DFT results

r²SCAN run on tetragonal Pt12Zn3Ge in P4/mmm finished: interband ε2 (3 eV) = 17, interband ε2 (5 eV) = 5.5
PET-MAD-S 1.6 (machine-learned potential) run on trigonal RhCu3Al6(11-20) surface in P3m1, 6.2 Å thick film finished: surface energy = 1.42 J/m²
r²SCAN run on Bi2WO6 in Aea2, -0.75% uniaxial strain along [010] (remark: doubtful: two programs disagree under PBEsol) finished: shortest distance from O to its first shell of neighbours = 1.793 Å
r2SCAN+rVV10 run on cubic PbS(110) on an orthorhombic ZnSb(010) substrate finished: work of separation = 0.572 J/m², shortest distance across = 2.29 Å
r²SCAN run on Hf3Rh2In3 in P-62m finished: volume = 19.6 Å³ per atom
r²SCAN run on orthorhombic HfZrIr in Pnma finished: states at the Fermi level per eV per atom of its element (Hf 5d) = 0.70, states at the Fermi level per eV per atom of its element (Zr 4d) = 0.79, states at the Fermi level per eV per atom of its element (Ir 5d) = 0.25
HSE run on Ag3Cl3F in Cmcm finished: sizes of the largest moments within atomic spheres (Ag) = 0.13 μB
the Bethe-Salpeter equation (on r2SCAN's bands, from G0W0's gap) run on tetragonal ordered Hf0.25Ti0.75O2 in P-4m2, gap: G0W0 finished: calculated photon energy of the first bright exciton (counted from G0W0's gap) = 3.92 eV
r2SCAN+rVV10 run on orthorhombic Na2SnBr5 in Cmcm finished: unscreened plasma energy of free electrons = 1.53 eV, least unscreened plasma energy over polarisations = 0.34 eV, lowest plasmon = 1.21 eV, interband onset = 3.09 eV, width of clear window above plasmon = 1.88 eV, sunlight absorbed by an opaque piece = 85 %
r2SCAN+rVV10 run on triclinic C15H12CuIN2O in P-1 finished: quadrupole coupling size (O) = 8.04 MHz, highest NQR line (O) = 2.38 MHz, field gradient Vzz (I) = 37.9 ×10²¹ V/m², field gradient's asymmetry (I) = 0.37, quadrupole coupling size (I) = 630 MHz, highest NQR line (I) = 184 MHz
HSE06 + spin-orbit coupling run on junction between ZnCdSe (56.25% Zn) and ZnMgSe (25% Zn) on Zn0.625Cd0.375Se(001) finished: electron barrier from the first layer into the second = 0.698 eV, hole barrier from the first layer into the second = 0.640 eV, calculated first layer's gap = 1.80 eV, calculated second layer's gap = 3.14 eV
HSE run on ScPSe in Pnma finished: calculated least direct gap = 0.63 eV, calculated band gap with spin-orbit coupling = 0.15 eV, calculated least direct gap with spin-orbit coupling = 0.62 eV
r2SCAN+rVV10 run on Rb2LaYS4 in P2/m finished: field gradient Vzz (La) = 6.83 ×10²¹ V/m², field gradient's asymmetry (La) = 0.38, quadrupole coupling size (La) = 34.0 MHz, highest NQR line (La) = 7.18 MHz, field gradient Vzz (Y) = 2.53 ×10²¹ V/m², field gradient's asymmetry (Y) = 0.02
HSE06+D3(BJ) run on monoclinic As2SSe2 in C2/m finished: calculated band gap = 0.88 eV [measured: As2SSe2 (amorphous): optical gap = 1.94 eV]
HSE06 + spin-orbit coupling run on trigonal LaAlWO6 in P312, electrons finished: highest power factor over relaxation time (300 K) = 4.4 ×10¹⁰ W/(m K² s), highest power factor over relaxation time (600 K) = 11 ×10¹⁰ W/(m K² s), highest power factor over relaxation time (900 K) = 16 ×10¹⁰ W/(m K² s)
AM05+SOC run on Hf3Pt2NiAl3 in P-62m finished: density of states within about 0.2 eV of the Fermi level = 0.302 states/eV per atom
r²SCAN run on La3IrSn in Pnma finished: nearest neighbours (La–Ir) = 2.66 Å, nearest neighbours (La–Sn) = 3.41 Å
GGA-PBEsol run on cubic La3AlO in Pm-3m finished: highest zone-centre vibration of the computed cell = 372.3 cm⁻¹, Poisson's ratio (Hill average) = 0.268, longitudinal speed of sound in a polycrystal = 4.532 km/s, transverse speed of sound in a polycrystal = 2.552 km/s, elastic Debye temperature = 291.0 K
MS-PBEl run on orthorhombic Mo2Co5Ir in Amm2 finished: net moment = 0.38 μB per atom
r2SCAN+rVV10 run on monoclinic C6H8CuN6O8 in P21/c finished: field gradient Vzz (Cu) = -10.7 ×10²¹ V/m², field gradient's asymmetry (Cu) = 0.33, quadrupole coupling size (Cu) = 57.1 MHz, highest NQR line (Cu) = 29.1 MHz
GGA-PBEsol run on tetragonal FePt2Ni in P4/mmm, uniaxial strain ∥ [001]: -2.25% finished: density of states within about 0.2 eV of the Fermi level = 0.877 states/eV per atom, mean Fermi velocity = 3.269 10⁵ m/s, spin polarisation near the Fermi level = -55.43 %, largest spin moment on one atom = 3.159 μB, energy relative to the unstrained cell = 4.018 meV/atom, uniaxial stress, positive in tension = -4.175 GPa
HSE run on rhombohedral Sc3InC in R-3m, aluminum dopant on an indium site, substituted fraction x = 1/7 (remark: doubtful: the average over energy may be far from the value at the Fermi level itself, and can even change the other way) finished: density of states within about 0.4 eV of the Fermi level = 0.120 states/eV per atom
r²SCAN run on tetragonal Li2PdF6 in P42/mnm finished: strongest Raman line = 576 cm-1, strongest Raman line percent of area = 36, strongest Raman line efficiency = 450 ×10⁻⁹ per cm per sr, total Raman efficiency = 1200 ×10⁻⁹ per cm per sr, mean electronic permittivity = 2.79
GGA-PBEsol run on tetragonal ordered K1.5Na0.5Se in P-4m2 (remark: doubtful: two programs disagree under PBEsol) finished: hole mass (harmonic mean over directions) = 2.954 m_e
r2SCAN+rVV10 run on monoclinic BiTe2(010) surface in C2/m, terminated by BiTe2 over BiTe2 finished: tensile surface stress averaged over directions = 0.2 N/m
r²SCAN run on hexagonal MnIr3 in P63/mmc finished: electrons per atom (filled shells, Mn 3d) = 5.6, band centre from the Fermi level (filled shells, Mn 3d) = -2.84 eV, electrons per atom (filled shells, Ir 5d) = 7.9, band centre from the Fermi level (filled shells, Ir 5d) = -3.70 eV
r²SCAN run on monoclinic KCoCrSe3 in P21/m finished: energy above hull = 4 meV/atom, cohesive energy = 3.63 eV/atom, density = 4.43 g/cm³
r²SCAN run on trigonal Hf2Ni4ZnIn in P-3m1 finished: absorption of a small sphere in water (400 to 700 nm) = 16 μm²/μm³, absorption of a small sphere in water (700 to 1350 nm) = 6.8 μm²/μm³
r²SCAN run on rhombohedral Sc3MgNi8 in R3m finished: resistivity times mean free path along worst axis = 15.6 ×10⁻¹⁶ Ω m²
r2SCAN+rVV10 with HSE06 band edges run on cubic K2PdCl6(111) covered by tetragonal WSi2(110) (remark: this method failed a lab check: a barrier's change between two metals on one substrate) finished: electron barrier = 0.54 eV, hole barrier = 1.60 eV
rev-vdW-DF2 run on rhombohedral PbCO3 in R3m finished: energy of formation = -1.47 eV per atom [measured: PbCO3 (orthorhombic, Pnma): formation enthalpy = -699.1 kJ/mol (298 K)]
r²SCAN run on tetragonal ordered TiTa2.5Nb0.5 in I4/mmm finished: plasma frequency = 5.89 eV, rms Fermi velocity = 4.13 ×10⁵ m/s, resistivity times mean free path = 6.31 ×10⁻¹⁶ Ω m², lowest plasma frequency = 5.80 eV, highest plasma frequency = 6.05 eV, resistivity times mean free path along best axis = 6.18 ×10⁻¹⁶ Ω m²